{"formula": "LiCaGaN2", "sg": "P21/c", "xc": "r2SCAN", "mean Bader charge (Li) [e]": 0.86, "mean Bader charge (Ca) [e]": 1.45, "mean Bader charge (Ga) [e]": 1.43, "mean Bader charge (N) [e]": -1.87}
{"formula": "Sr2Pt4SnGe3", "sg": "P-4m2", "xc": "r2SCAN", "colour CIELAB (L*)": 82, "colour CIELAB (a*)": 1, "colour CIELAB (b*)": 9, "colour CIELAB (C*)": 9}
{"formula": "MnPdPtO6", "sg": "P312", "xc": "LDA", "net moment [μB per atom]": 0.33}
{"formula": "Co8N", "sg": "Fm-3m", "xc": "r2SCAN", "largest atomic moment [μB]": 2.12, "magnetisation [T]": 1.70, "size of the spin polarisation at Fermi level [%]": 68, "lead of parallel spins over the best other order [meV per magnetic atom]": 63}
{"formula": "Hf2InN", "sg": "R-3m", "case": "+2% uniaxial strain parallel to [11-20]", "xc": "HSE06", "density of states within about 0.2 eV of the Fermi level [states/eV per atom]": 0.314, "mean Fermi velocity [10⁵ m/s]": 5.475}
{"formula": "La2Cu2In3", "sg": "C2/m", "xc": "r2SCAN", "mean Bader charge (La) [e]": 1.30, "mean Bader charge (Cu) [e]": -0.70, "mean Bader charge (In) [e]": -0.40}
{"formula": "Rb2MgSnCl6", "sg": "Fm-3m", "xc": "r2SCAN+rVV10", "electron density of states mass [m_e]": 1.2, "effective density of conduction states at 300 K [per cm³]": 3.5e+19, "distance to the next conduction band [eV]": 1.15, "hole mass [m_e]": 1.5, "hole density of states mass [m_e]": 7.0, "effective density of valence states at 300 K [per cm³]": 4.7e+20}
{"formula": "glassy Fe74P21Ga5", "xc": "r2SCAN", "remark": "a learned potential made the glass", "density [g/cm³]": 7.12}